Calculated properties

Compound	Space group	Method	Result
YScMnNiIr	P21/m	r²SCAN	volume of the conventional unit cell 182.1 Å³; number of formula units Z 2; volume per atom 18.21 Å³
beta-tin Si	I41/amd	PET-OMAD-S (machine-learned potential)	volume of the conventional unit cell 60.18 Å³; number of atoms in the cell 4
rhombohedral MgNiO6Ti2	R3	PBEsol	volume of the conventional unit cell (hexagonal axes, 30 atoms) 299.9 Å³
Nb4CrGe	P4/mcc	PBE	volume of the conventional unit cell 206.0 Å³; number of formula units Z 2
Ti8O13	P-1	r2SCAN+U+rVV10	volume of the conventional unit cell 458.2 Å³; number of atoms in the cell 42
orthorhombic silver(II) fluoride	Cmmm	r²SCAN	volume of the conventional unit cell (6 atoms) 91.50 Å³
Li3Ge2	P4/mbm	PBEsol	volume of the conventional unit cell (Z = 2) 165.4 Å³; volume per atom 16.54 Å³
CaF2-type platinum dialuminide	-	LDA	volume of the conventional unit cell 201.2 Å³; number of formula units Z 4
orthorhombic B2Ru3	Imma	PBEsol	volume of the conventional unit cell 222.6 Å³; number of atoms in the cell 20
Ge4SSe3	Pmc21	rev-vdW-DF2	volume of the conventional unit cell 365.4 Å³; number of atoms in the cell 16
Heusler AlCo2Ta	-	SevenNet-l3i5 (machine-learned potential)	volume of the conventional unit cell (Z = 4) 211.2 Å³
rhombohedral Au5Gd3Mg2	R-3m	r2SCAN+rVV10	volume of the conventional unit cell (hexagonal axes) 638.4 Å³; number of formula units Z 3; volume per atom 21.28 Å³
rhombohedral Ga3InO6	R3	MACE-MPA-0 (machine-learned potential)	volume of the conventional unit cell (hexagonal axes) 322.0 Å³; number of atoms in the cell 30
RbAg2PSeS3	Cm	r²SCAN	volume of the conventional unit cell (16 atoms) 386.9 Å³
orthorhombic rhodium diselenide	Pnma	r²SCAN	volume of the conventional unit cell (24 atoms) 471.8 Å³; volume per atom 19.66 Å³
tetragonal silicon disulfide	P42/mnm	vdW-DF3-opt1	volume of the conventional unit cell (Z = 2) 105.0 Å³; volume per atom 17.51 Å³
monoclinic K3PaSr2Te6	C2/m	r2SCAN+rVV10	volume of the conventional unit cell 908.9 Å³; number of formula units Z 2
spinel magnesium indium selenide	-	r2SCAN0	volume of the conventional unit cell (56 atoms) 1431 Å³; volume per atom 25.55 Å³
ScIr3Sn2	P-6m2	r²SCAN	volume of the conventional unit cell 118.9 Å³; number of atoms in the cell 6
orthorhombic Cd3Se2Te	Cmc21	PBEsol	volume of the conventional unit cell 720.4 Å³; number of formula units Z 4
cubic C4Hf3V	Pm-3m	LDA	volume of the conventional unit cell (Z = 1) 89.93 Å³
rhombohedral germanium selenide	R-3m	r2SCAN+rVV10	volume of the conventional unit cell (hexagonal axes) 284.8 Å³; number of formula units Z 6
monoclinic Ag2K2Se4Zr	C2/m	r²SCAN	volume of the conventional unit cell (Z = 2) 460.9 Å³; volume per atom 25.60 Å³
tetragonal HfNO3P	P41	r²SCAN	volume of the conventional unit cell (24 atoms) 233.0 Å³
orthorhombic Al3NbRu4	Pmmm	PBEsol	volume of the conventional unit cell 110.4 Å³; number of formula units Z 1
MgLa2	I4/mmm	PET-MAD-S 1.6 (machine-learned potential)	volume of the conventional unit cell 196.4 Å³; number of formula units Z 2
monoclinic F6NpTl2	C2/c	r²SCAN	volume of the conventional unit cell 625.3 Å³; number of formula units Z 4
rhombohedral Mg5S3Se3Zn	R3	AM05	volume of the conventional unit cell (hexagonal axes, Z = 3) 859.6 Å³; volume per atom 23.88 Å³
Cu3Bi	Fm-3m	RPBE	volume of the conventional unit cell (16 atoms) 275.4 Å³; volume per atom 17.21 Å³
monoclinic BiS3Sb	C2/m	MACE-MPA-0+D3(BJ) (machine-learned potential)	volume of the conventional unit cell 488.4 Å³; number of formula units Z 4
monoclinic thorium dinitride	C2/m	r²SCAN	volume of the conventional unit cell (Z = 4) 187.2 Å³
tetragonal potassium hexachlororhenate	P4/mmm	r2SCAN+rVV10	volume of the conventional unit cell 228.7 Å³; number of atoms in the cell 9